Mg2NiSn2 in C2/m
functional: DFT-r2SCAN
Re ε_r at 633 nm wavelength: 7.1
Im(ε) at 633 nm: 28

Ca2NiAl4Ge2 in I4/mmm
functional: DFT-r2SCAN
Re ε_r at 633 nm wavelength: 19
Im(ε) at 633 nm: 20

scandium ruthenium silicide (Sc3Ru5Si2) in P4/mbm, No. 127
functional: DFT-r2SCAN
Re ε_r at 633 nm wavelength: 7.3
Im(ε) at 633 nm: 13

VCrPd in P4/nmm
functional: DFT-r2SCAN
Re ε_r at 633 nm wavelength: 3.2
Im(ε) at 633 nm: 29

nickel indium germanide (Ni5In3Ge2) in Cmcm, No. 63
functional: DFT-r2SCAN
Re ε_r at 633 nm wavelength: -0.11
Im(ε) at 633 nm: 16

Ba-Ag-In compound BaAg6In4 in P-6, No. 174
functional: DFT-r2SCAN
Re ε_r at 633 nm wavelength: -12
Im(ε) at 633 nm: 11

Ba-Ca-La-In compound BaCa2LaIn4 in R-3m, No. 166
functional: DFT-r2SCAN
Re ε_r at 633 nm wavelength: -8.0
Im(ε) at 633 nm: 21

zirconium cobalt germanide (ZrCoGe3) in Cmmm, No. 65
functional: DFT-r2SCAN
Re ε_r at 633 nm wavelength: 8.8
Im(ε) at 633 nm: 25

FeAu2 in I4/mmm
functional: DFT-r2SCAN
Re ε_r at 633 nm wavelength: -11
Im(ε) at 633 nm: 20

scandium zirconium iron antimonide (Sc3Zr3FeSb2) in P-62m, No. 189
functional: DFT-r2SCAN
Re ε_r at 633 nm wavelength: 2.1
Im(ε) at 633 nm: 18

Rh-Ir-Cu-Sn compound RhIrCuSn in F-43m, No. 216
functional: DFT-r2SCAN
Re ε_r at 633 nm wavelength: -1.8
Im(ε) at 633 nm: 19

potassium platinum arsenide (K6PtAs2) in R-3m, No. 166
functional: r2SCAN+rVV10
Re ε_r at 633 nm wavelength: 7.2
Im(ε) at 633 nm: 3.6